Calculated properties

Calculations on SiGe (space group C2/c) with GFN1-xTB (tight binding) yield a volume of the unit cell of 369.6 Å³, a number of formula units Z of 8 and a volume per atom of 23.10 Å³.
With r2SCAN meta-GGA, we obtain for Tb2Pd2Pb (space group P4/mbm) a volume of the unit cell of 224.6 Å³ and a number of formula units Z of 2.
Calculations on Tl4CuO2I2 (space group Ibam) with r2SCAN+rVV10 yield a volume of the unit cell of 1013 Å³ and a number of formula units Z of 4.
Calculations on AlBN2 (space group P3m1) with DFT (PBE) yield a volume of the unit cell of 33.47 Å³ and a number of atoms in the cell of 4.
With PET-OMat-S (machine-learned potential), we obtain for TaTi4C5 (space group I4/m) a volume of the unit cell of 208.4 Å³, a number of formula units Z of 2 and a volume per atom of 10.42 Å³.
With DFT (PBE), we obtain for TaNbS5 (space group I4mm) a volume of the unit cell (Z = 2) of 482.0 Å³ and a volume per atom of 34.43 Å³.
Calculations on Li4Fe3MoO8 (space group R-3m) with r2SCAN+U yield a volume of the unit cell (hexagonal axes) of 450.7 Å³ and a number of formula units Z of 3.
With HSE06 hybrid DFT, we obtain for copper tantalum telluride (space group P-43m) a volume of the unit cell (Z = 1) of 218.8 Å³.
Calculations on LaGaSe2 (space group Pmn21) with DFT (PBEsol) yield a volume of the unit cell of 191.4 Å³, a number of formula units Z of 2 and a volume per atom of 23.92 Å³.
Calculations on perovskite ytterbium ferrite with PBE+D3 yield a volume of the unit cell (Z = 4) of 211.0 Å³ and a volume per atom of 10.55 Å³.
With DFT (PBE), we obtain for BaGd3O4N (space group Cmc21) a volume of the unit cell of 594.7 Å³, a number of formula units Z of 4 and a volume per atom of 16.52 Å³.
With PET-OMat-S (machine-learned potential), we obtain for CeO2 (space group I41/amd) a volume of the unit cell (Z = 4) of 218.4 Å³.
With vdW-DF-cx, we obtain for FeB-type lanthanum monosilicide a volume of the unit cell of 199.6 Å³ and a number of formula units Z of 4.
With DFT (PBE), we obtain for zirconium diantimonide (space group Fddd) a volume of the unit cell (24 atoms) of 564.3 Å³ and a volume per atom of 23.51 Å³.
Calculations on Rb2Sn2SbBi (space group P3m1) with PBEsol+D3(BJ) yield a volume of the unit cell (Z = 1) of 219.0 Å³.
Calculations on Li4Hf4Os3 (space group I4/mmm) with r2SCAN meta-GGA yield a volume of the unit cell of 405.5 Å³ and a number of formula units Z of 2.
Calculations on Sn2GePb7 (space group R3m) with DFT-LDA yield a volume of the unit cell (hexagonal axes, 30 atoms) of 1102 Å³.
With HSE06 hybrid DFT, we obtain for AuB4 (space group R-3m) a volume of the unit cell (hexagonal axes) of 130.2 Å³ and a number of atoms in the cell of 15.
Calculations on hexagonal perovskite Ba5Nb4O15 with rev-vdW-DF2 yield a volume of the unit cell of 344.2 Å³, a number of formula units Z of 1 and a volume per atom of 14.34 Å³.
Calculations on CdMg3S2Se2 (space group Cmm2) with RPBE yield a volume of the unit cell of 422.4 Å³ and a number of formula units Z of 2.
Calculations on ZrW3 (space group Immm) with EAM (force field) yield a volume of the unit cell of 135.3 Å³ and a number of formula units Z of 2.
Calculations on YFe2Sn2 (space group I4/mmm) with PET-OMat-S (machine-learned potential) yield a volume of the unit cell (10 atoms) of 205.0 Å³.
Calculations on La7PS5 (space group Cmcm) with r2SCAN+rVV10 yield a volume of the unit cell of 1360 Å³ and a number of atoms in the cell of 52.
With r2SCAN+U, we obtain for ZnCoAl4O8 (space group F-43m) a volume of the unit cell (56 atoms) of 530.3 Å³.
Calculations on TaMo2Mn (space group Immm) with DFT-LDA yield a volume of the unit cell of 115.5 Å³ and a number of formula units Z of 2.
With PET-OMat-S (machine-learned potential), we obtain for HfTiIr4Zn2 (space group P4/mmm) a volume of the unit cell of 120.5 Å³ and a number of atoms in the cell of 8.
With r2SCAN+U+rVV10, we obtain for Ni2PdSnO5 (space group P1) a volume of the unit cell (72 atoms) of 788.4 Å³.
With DFT (PBE), we obtain for CaZrO3 (space group P4mm) a volume of the unit cell of 72.94 Å³, a number of atoms in the cell of 5 and a volume per atom of 14.59 Å³.
With PET-OMAD-S (machine-learned potential), we obtain for RuCuAl4 (space group I422) a volume of the unit cell (12 atoms) of 180.9 Å³.
With PET-OMAD-S (machine-learned potential), we obtain for Mg2SnSiN4 (space group I-4) a volume of the unit cell of 196.0 Å³ and a number of formula units Z of 2.
Calculations on Li2SrSe2 (space group P-3m1) with PET-OMat-S (machine-learned potential) yield a volume of the unit cell of 117.2 Å³ and a number of atoms in the cell of 5.
Calculations on Ta2MoCd (space group Fm-3m) with r2SCAN+SOC yield a volume of the unit cell (16 atoms) of 282.8 Å³.